DFT-r2SCAN predicts that Ca3Al2Ge3O12 garnet has a shear modulus of 94 GPa and a Young's modulus of 234 GPa.

r2SCAN+rVV10 predicts that InSn2Bi [P4/mmm, No. 123] has a shear modulus of 10.4 GPa, a Young's modulus of 29.3 GPa, a Poisson ratio of 0.40, a density of 8.41 g/cm³, a hydrostatic bulk modulus of 49.2 GPa and a universal anisotropy index of 1.6.

r2SCAN+U gives LiFeF4 [P21/c, No. 14] a shear modulus of 37 GPa and a Young's modulus of 93 GPa.

DFT-r2SCAN gives V7Pd [Im-3m] a shear modulus of 44 GPa and a Young's modulus of 124 GPa.

DFT-r2SCAN predicts that Nd(ClO4)3 [P63/m, No. 176] has a shear modulus of 16.0 GPa, a Young's modulus of 40.9 GPa, a Poisson ratio of 0.28, a density of 3.33 g/cm³, a hydrostatic bulk modulus of 26.9 GPa and a universal anisotropy index of 1.4.

DFT-r2SCAN predicts that AlSnO3 [P-31m, No. 162] has a shear modulus of 50 GPa and a Young's modulus of 131 GPa.

DFT-r2SCAN predicts that SrIn2N2 [P63/mmc, No. 194] has a shear modulus of 63.0 GPa, a Young's modulus of 156 GPa, a Poisson ratio of 0.24, a density of 6.52 g/cm³, a hydrostatic bulk modulus of 98.5 GPa and a universal anisotropy index of 0.29.

DFT-r2SCAN predicts that La2IrCu3 [R-3m, No. 166] has a shear modulus of 20 GPa and a Young's modulus of 58 GPa.